Computed values

crystal; symmetry; theory; result
PdHf2S6; P-1, triclinic; PET-MAD-S 1.6 (machine-learned potential); unit cell volume (9 atoms) 196.2 Å³
MoWZrN2; Cc, monoclinic; r²SCAN; "unit cell volume 244.6 Å³; number of atoms in the cell 20"